rock-salt germanium selenide by r²SCAN -> unit cell volume (Z = 4) 177.1 Å³, volume per atom 22.13 Å³